Simulation summary

According to PBE+U, rhombohedral Na2FeC2O6 [R-3, no. 148] has a cell volume V (hexagonal axes) of 367.9 Å³ and a number of formula units Z of 3.

According to MACE-MPA-0 (machine-learned potential), rhombohedral PbCd4SSe4 [R3m, no. 160] has a cell volume V (hexagonal axes) of 727.4 Å³, a number of formula units Z of 3 and a volume per atom of 24.25 Å³.